Calculated properties

compound & symmetry & functional & result \\
\hline
K2Se3 & Cmc21, no. 36 & r²SCAN+rVV10 & mass of the electrons' large polaron 0.700 mₑ; Fröhlich coupling α of the electrons 1.45; binding of the electrons' large polaron 28.4 meV; Fröhlich coupling α of the holes 2.27; binding of the holes' large polaron 45.0 meV; mean energy of the longitudinal polar phonons 19 meV \\
LuBi2O4Br & P4/mmm & r²SCAN, with polar phonons by Feynman's polaron & mass of the electrons' large polaron 0.335 mₑ \\
ZnLiF3 & R3c, no. 161 & r²SCAN, with polar phonons by Feynman's polaron & mass of the electrons' large polaron 1.266 mₑ \\
MgKP & P4/nmm, no. 129 & r²SCAN, with polar phonons by Feynman's polaron & mass of the electrons' large polaron 0.278 mₑ; mass of the holes' large polaron 1.661 mₑ \\
pyrite-type MgSe2 & - & r²SCAN, with polar phonons by Feynman's polaron & mass of the electrons' large polaron 0.812 mₑ \\
Zn2LiBO4 & Pmn21, no. 31 & r²SCAN, with polar phonons by Feynman's polaron & mass of the electrons' large polaron 0.540 mₑ \\
InZn2AgSe4 & I-42m, no. 121 & r²SCAN, with polar phonons by Feynman's polaron & mass of the electrons' large polaron 0.104 mₑ \\
ZrMgN2 & I41/amd, no. 141 & r²SCAN, with polar phonons by Feynman's polaron & mass of the electrons' large polaron 0.334 mₑ \\
CsH & Pm-3m, no. 221 & r²SCAN+rVV10, with polar phonons by Feynman's polaron & mass of the electrons' large polaron 0.779 mₑ; mass of the holes' large polaron 0.733 mₑ \\
anatase TiO2 & I41/amd, no. 141 & r²SCAN, with polar phonons by Feynman's polaron & mass of the electrons' large polaron 0.865 mₑ; mass of the holes' large polaron 2.728 mₑ \\
ordered Mg0.4Zn0.6Se & I-4m2, no. 119 & r²SCAN, with polar phonons by Feynman's polaron & mass of the electrons' large polaron 0.178 mₑ; mass of the holes' large polaron 1.164 mₑ \\